Simulation summary

r2SCAN+rVV10 gives Ba₃Te₂Se [P-3m1] a bulk modulus of 35 GPa.

r²SCAN predicts that PtCr₃N [P-4m2] has a bulk modulus of 166 GPa.

r2SCAN+U gives V₄MnCoO₁₂ [C2] a bulk modulus of 59 GPa.

MACE-MPA-0 (machine-learned potential) predicts that PdV [P4/mmm] has a bulk modulus of 179 GPa.

PET-MAD-S 1.6 (machine-learned potential) predicts that AlGaSc [Pmma] has a bulk modulus of 83 GPa.

HSE predicts that Zn₄MgSr [P6/mmm] has a bulk modulus of 46 GPa.

PBEsol, Reuss's bound, as under hydrostatic pressure predicts that PbFeO₄B [Pnma] has a bulk modulus of 53 GPa.

r²SCAN predicts that AuRh₂La₄ [I-42d] has a bulk modulus of 57 GPa.

r²SCAN gives CaSr₂Ba₃O₆ [C2/m] a bulk modulus of 85 GPa.

r²SCAN gives Mn2TiTe4 [C2/m] a bulk modulus of 50 GPa.

r²SCAN predicts that Ni₁₁Sb [P-3m1] has a bulk modulus of 200 GPa.

r²SCAN predicts that NiLaCa [Cmcm] has a bulk modulus of 31 GPa.